r2SCAN run on Hf6SiBi2 (space group #189) finished: convex hull distance ΔE_hull = 0.0 meV atom⁻¹, atomization energy per atom = 5.67 eV atom⁻¹, density of states at the Fermi level = 0.49 per eV per atom, band value of the electronic specific heat coefficient = 10.35 mJ/(mol K²), ρ_calc = 12.94 g/cm³, formation energy with SOC = -0.390 eV atom⁻¹
r2SCAN run on Al3Ir2NiZrHf2 (space group #38) finished: convex hull distance ΔE_hull = 9 meV atom⁻¹, atomization energy per atom = 6.25 eV atom⁻¹, density of states at the Fermi level = 0.42 per eV per atom, band value of the electronic specific heat coefficient = 8.91 mJ/(mol K²), ρ_calc = 10.81 g/cm³, formation energy with SOC = -0.907 eV atom⁻¹
r2SCAN run on PdCo2Sc6 (space group #71) finished: convex hull distance ΔE_hull = 39 meV atom⁻¹, atomization energy per atom = 4.51 eV atom⁻¹, density of states at the Fermi level = 0.90 per eV per atom, band value of the electronic specific heat coefficient = 19.17 mJ/(mol K²), ρ_calc = 4.78 g/cm³
r2SCAN run on ScSe3O9 (space group #9) finished: convex hull distance ΔE_hull = 86 meV atom⁻¹, atomization energy per atom = 4.10 eV atom⁻¹, density of states at the Fermi level = 0.03 per eV per atom, band value of the electronic specific heat coefficient = 0.9 mJ/(mol K²), ρ_calc = 3.64 g/cm³
r2SCAN run on RhMnGe (space group #189) finished: convex hull distance ΔE_hull = 0.0 meV atom⁻¹, atomization energy per atom = 4.71 eV atom⁻¹, density of states at the Fermi level = 0.27 per eV per atom, band value of the electronic specific heat coefficient = 1.92 mJ/(mol K²), ρ_calc = 8.63 g/cm³
r²SCAN+rVV10 run on Sr4Ni (space group Cmce) finished: convex hull distance ΔE_hull = 52 meV atom⁻¹, atomization energy per atom = 2.49 eV atom⁻¹, density of states at the Fermi level = 0.66 per eV per atom, band value of the electronic specific heat coefficient = 7.80 mJ/(mol K²), ρ_calc = 3.10 g/cm³
r2SCAN run on Al2MgSrGe2 (space group #164) finished: convex hull distance ΔE_hull = 142 meV atom⁻¹, atomization energy per atom = 3.38 eV atom⁻¹, density of states at the Fermi level = 0.30 per eV per atom, band value of the electronic specific heat coefficient = 4.20 mJ/(mol K²), ρ_calc = 3.99 g/cm³
r2SCAN run on Zn (space group R-3m) finished: convex hull distance ΔE_hull = 7 meV atom⁻¹, atomization energy per atom = 1.46 eV atom⁻¹, density of states at the Fermi level = 0.19 per eV per atom, band value of the electronic specific heat coefficient = 0.44 mJ/(mol K²), ρ_calc = 7.44 g/cm³ [experiment: Zn (P63/mmc): cohesive energy 130.4 kJ/mol (enthalpy of atomisation), Sommerfeld coefficient 0.64 mJ/(mol K²) (low-temperature specific heat); Zn (hexagonal close-packed, P63/mmc): density 7.14 g/cm³]
r2SCAN run on In2Rh3Ba (space group #191) finished: convex hull distance ΔE_hull = 10 meV atom⁻¹, atomization energy per atom = 4.29 eV atom⁻¹, density of states at the Fermi level = 0.52 per eV per atom, band value of the electronic specific heat coefficient = 7.32 mJ/(mol K²), ρ_calc = 8.90 g/cm³
r²SCAN+rVV10 run on Cm2CBr2 (space group #164) finished: convex hull distance ΔE_hull = 33 meV atom⁻¹, atomization energy per atom = 5.12 eV atom⁻¹, density of states at the Fermi level = 0.06 per eV per atom, band value of the electronic specific heat coefficient = 0.18 ×10⁻⁴ k_B/K per atom, ρ_calc = 8.87 g/cm³, net magnetisation = 14 μB per formula unit
r2SCAN run on Sr2Pt4Al5 (space group Fmmm) finished: convex hull distance ΔE_hull = 91 meV atom⁻¹, atomization energy per atom = 4.97 eV atom⁻¹, density of states at the Fermi level = 0.35 per eV per atom, band value of the electronic specific heat coefficient = 8.9 mJ/(mol K²), ρ_calc = 7.89 g/cm³, formation energy with SOC = -0.922 eV atom⁻¹
r2SCAN run on In3Zn2 (space group #194) finished: convex hull distance ΔE_hull = 15 meV atom⁻¹, atomization energy per atom = 2.02 eV atom⁻¹, density of states at the Fermi level = 0.32 per eV per atom, band value of the electronic specific heat coefficient = 3.80 mJ/(mol K²), ρ_calc = 7.03 g/cm³
r²SCAN+U run on NaBaFeCmO6 (space group #216) finished: convex hull distance ΔE_hull = 91 meV atom⁻¹, density of states at the Fermi level = 0.06 per eV per atom, band value of the electronic specific heat coefficient = 0.18 ×10⁻⁴ k_B/K per atom, ρ_calc = 6.93 g/cm³, net magnetisation = 9 μB per formula unit, formation energy with SOC = -2.277 eV atom⁻¹
r2SCAN run on AlGaAg2Ba (space group #44) finished: convex hull distance ΔE_hull = 56 meV atom⁻¹, atomization energy per atom = 3.14 eV atom⁻¹, density of states at the Fermi level = 0.33 per eV per atom, band value of the electronic specific heat coefficient = 3.95 mJ/(mol K²), ρ_calc = 6.32 g/cm³
r2SCAN run on Zn2Rh5Fe (space group #139) finished: convex hull distance ΔE_hull = 74 meV atom⁻¹, atomization energy per atom = 4.59 eV atom⁻¹, density of states at the Fermi level = 0.59 per eV per atom, band value of the electronic specific heat coefficient = 11.12 mJ/(mol K²), ρ_calc = 10.82 g/cm³
r2SCAN run on InRh3Sc2 (space group #164) finished: convex hull distance ΔE_hull = 8 meV atom⁻¹, atomization energy per atom = 5.43 eV atom⁻¹, density of states at the Fermi level = 0.19 per eV per atom, band value of the electronic specific heat coefficient = 2.64 mJ/(mol K²), ρ_calc = 8.67 g/cm³